Computed values

When the cubic Xe(110)/hexagonal BeO(11$\bar{2}$0) interface is calculated with r2SCAN+rVV10 with HSE06 band edges, the valence band offset of Xe with respect to BeO is 0.52 eV and the conduction band offset of Xe with respect to BeO is -2.10 eV.
We ran HSE06 hybrid DFT on Ti$_{4}$Cr (I4/m) (+3% biaxial strain in the (001) plane, other dimensions held) (remark: without LO-TO splitting) and found that its ω$_{max}$(Γ) is 288 cm^-1.
We ran r2SCAN meta-GGA on CaCoNiAs$_{2}$ (I$\bar{4}$m2) and found that its local magnetic moment on Co is 1.35 Bohr magnetons and its local magnetic moment on Ni is 0.35 Bohr magnetons.
When a missing F atom (V$_\text{F}$) in SbSeF (P3m1) is calculated with r2SCAN+rVV10 with HSE06 band edges (remark: The perfect crystal gains by a distortion that a defect or a carrier set off in another calculation, so it is probably unstable at 0 K, and these numbers are for the undistorted form), the charge-state transition level (+/0) referenced to the VBM is 1.21 eV and the charge-state transition level (+/0) under the CBM is 0.00 eV.
When ruthenium-99 Mössbauer spectra of Hf$_{3}$RuAl$_{3}$Si$_{2}$ (P$\bar{6}$2m) is calculated with r2SCAN meta-GGA, the chemical isomer shift of Ru relative to ruthenium metal is -0.15 mm/s, the signed quadrupole coupling constant (QCC) of Ru is 0.09 mm/s, the V$_{zz}$(Ru) is 1.11 ×10²¹ V/m² and the Ru quadrupolar asymmetry parameter η$_{Q}$ is 0.00.
We ran r2SCAN meta-GGA on BaPdInGe$_{2}$ (I4mm) and found that its absolute value of eQV_zz/h at the palladium nucleus is 12.6 MHz, its highest pure quadrupole resonance frequency of palladium is 3.78 MHz, its V$_{zz}$(In) is -8.18 ×10²¹ V/m², its In quadrupolar asymmetry parameter η$_{Q}$ is 0.00, its absolute value of eQV_zz/h at the indium nucleus is 153 MHz and its highest pure quadrupole resonance frequency of indium is 25.5 MHz.
We ran r2SCAN meta-GGA on crystalline Nb$_{3}$TiC$_{4}$/amorphous Al$_{2}$O$_{3}$, interfacial oxygen 4.5 nm⁻² (remark: a learned potential made the glass) and found that its work function of the metal surface exposed by separating the interface is 4.966 eV.
We ran r2SCAN meta-GGA on the (001) surface of Gd2Si2O7 (P-1) (ending in O over O and O) and found that its sphere-integrated magnetic moment of the topmost gadolinium atoms is 6.83 Bohr magnetons.
We ran r2SCAN meta-GGA on TaPd$_{5}$Pt$_{2}$ (Pbam) and found that its heat of formation is -0.40 eV per atom.
We ran r2SCAN+rVV10 on Rb$_{2}$K$_{2}$ZnSb$_{2}$ (R$\bar{3}$m) and found that its hole effective mass in the ab plane is 2.5 m0 and its c-axis hole effective mass is 4.9 m0.
We ran r2SCAN meta-GGA on the (001) facet of La$_{5}$SbTe$_{4}$ (I4/mmm) (remark: on the second side of (001), next to La) and found that its r²SCAN barrier height ΔE‡ for dissociating adsorbed H$_{2}$ is 1.01 eV, its DFT-r2SCAN reaction barrier for H$_{2}$ dissociation starting from the free molecule and clean surface is 0.874 eV, its E$_{FS}$(H$_{2}$ dissociation, adjacent fragments, r²SCAN) is -0.07 eV and its transition-state energy E$_{TS}$ for dissociative adsorption of H$_{2}$ (r²SCAN) is 0.87 eV.
We ran r2SCAN meta-GGA on Ru2TiSi (Fm-3m) (at 600 K) and found that its median free path ℓ of the phonons that carry heat is 14 nm, its thermal-conductivity-weighted median phonon group velocity is 3.1 km s⁻¹ and its median phonon scattering time for heat-carrying modes is 5.5 ps.
We ran r2SCAN meta-GGA on Ni$_{8}$GeP$_{2}$ (Immm) and found that its 3p orbital population per P atom (occupied states) is 3.8 and its phosphorus 3p band centre (filled states only, Fermi level at zero) is -6.03 eV.
We ran r2SCAN meta-GGA on thortveitite-type Cd2As2O7 (C2/m) and found that its elastic shear modulus is 35.7 GPa, its Young's modulus (Y) is 96.2 GPa, its Poisson ratio (ν) is 0.35, its density is 5.34 g cm⁻³, its bulk modulus under hydrostatic loading is 102 GPa and its universal elastic anisotropy (A$_{U}$) is 0.90.
When MgMn4Rh5 (P4/mmm) is calculated with r2SCAN meta-GGA, the V$_{zz}$(Mg) is -0.08 ×10²¹ V/m², the Mg quadrupolar asymmetry parameter η$_{Q}$ is 0.00, the absolute value of eQV_zz/h at the magnesium nucleus is 0.407 MHz and the highest pure quadrupole resonance frequency of magnesium is 0.122 MHz.
When non-crystalline Ta$_{0.31}$Ge$_{0.3}$Si$_{0.24}$Nb$_{0.15}$O$_{2.23}$ is calculated with r2SCAN+rVV10 (remark: a learned potential made the glass; the cells have voids), the harmonic heat capacity at 100 K is 0.174 kJ/(kg K), the harmonic heat capacity at 150 K is 0.256 kJ/(kg K), the harmonic heat capacity at 200 K is 0.322 kJ/(kg K), the harmonic heat capacity at 250 K is 0.374 kJ/(kg K), the harmonic heat capacity at 300 K is 0.415 kJ/(kg K) and the harmonic heat capacity at 400 K is 0.472 kJ/(kg K).
When the (010) facet of Ba$_{3}$Al$_{4}$ (Immm) (12.7 Å film) is calculated with HISS, the DOS near E$_{F}$ (about ±0.2 eV) is 0.670 states/eV per atom.
We ran r2SCAN shifted to the HSE06 gap on KGeON (Pca2$_{1}$) and found that its real part of the refractive index for E ∥ a at 589 nm is 1.84, its b-axis refractive index at 589 nm is 1.84 and its index of refraction for c-polarized light (589 nm) is 1.86.
When n-type carriers in LuCuO$_{2}$ (R$\bar{3}$m) is calculated with HSE06 with spin–orbit coupling, the 900 K Seebeck coefficient when doped to 1e+18 carriers per cubic centimeter is -710 uV/K, the 900 K Seebeck coefficient when doped to 1e+19 carriers per cubic centimeter is -512 uV/K, the 900 K Seebeck coefficient when doped to 1e+20 carriers per cubic centimeter is -319 uV/K and the 900 K Seebeck coefficient when doped to 1e+21 carriers per cubic centimeter is -148 uV/K.
When KV3O6(SeO3)2 (P63) is calculated with r2SCAN with spin–orbit coupling, the valence-band spin-splitting energy is 0.00 meV and the conduction band spin-splitting energy is 0.00 meV.
When TiIrZn$_{3}$ (P2$_{1}$/m) is calculated with r2SCAN meta-GGA, the ρλ figure of merit along the worst transport axis is 21.1 ×10⁻¹⁶ Ω m².
We ran r2SCAN+rVV10 on NaHgAuSe$_{2}$ (Pccm) and found that its energy separation ΔE to the next valence band is 0.00 eV.
We ran DFT (PBEsol) on Rb$_{4}$H$_{4}$TeS$_{3}$ (Cm) and found that its bulk modulus B is 17 GPa.
We ran r2SCAN with HSE06 band edges on a Si-on-P antisite defect (Si$_\text{P}$) in MgSiP$_{2}$ (Pna2$_{1}$) (site 4a at 0.1 0.15 0.4) and found that its charge-state transition level (+/0) referenced to the VBM is 0.48 eV, its charge-state transition level (+/0) under the CBM is 2.07 eV, its charge-state transition level (0/−) referenced to the VBM is 1.18 eV and its charge-state transition level (0/−) under the CBM is 1.36 eV.